Y2Ag2Si3 [Cmcm] by r²SCAN => resistivity times mean free path along worst axis 59.6 ×10⁻¹⁶ Ω m²
Sr2GaSi3 [Fmmm] by r²SCAN => resistivity times mean free path along worst axis 32.9 ×10⁻¹⁶ Ω m²
tetragonal TiPd₅In₂ [I4/mmm] by r²SCAN => resistivity times mean free path along worst axis 30.4 ×10⁻¹⁶ Ω m²
trigonal La₂Ga₆Al [P3̄m1] by r²SCAN => resistivity times mean free path along worst axis 35.3 ×10⁻¹⁶ Ω m²
monoclinic Ca₃PtSn₃ [C2/m] by r²SCAN => resistivity times mean free path along worst axis 68.7 ×10⁻¹⁶ Ω m²
tetragonal LaIrIn₅ [P4/mmm] by r²SCAN => resistivity times mean free path along worst axis 25.2 ×10⁻¹⁶ Ω m²
rhombohedral Rb₁₀Au₄S [R3̄m] by r²SCAN => resistivity times mean free path along worst axis 158 ×10⁻¹⁶ Ω m², spin polarisation of current -7 %
tetragonal GdPaRu₂ [P4/mmm] by r²SCAN => resistivity times mean free path along worst axis 18.7 ×10⁻¹⁶ Ω m², spin polarisation of current -4 %
BaCa5Zn6 [Cmmm] by r²SCAN => resistivity times mean free path along worst axis 21.1 ×10⁻¹⁶ Ω m²
tetragonal CaScSb [P4/nmm] by r2SCAN+rVV10 => resistivity times mean free path along worst axis 197 ×10⁻¹⁶ Ω m²
CaCo4In6 [I-42m] by r²SCAN => resistivity times mean free path along worst axis 575 ×10⁻¹⁶ Ω m²
Ca2Au2Ga [C2/m] by r²SCAN => resistivity times mean free path along worst axis 29.3 ×10⁻¹⁶ Ω m²